formula	space group	theory	total spin moment [μB/formula unit]
tetragonal RbAlH₄	I4₁/amd, tetragonal	r²SCAN+rVV10	0.00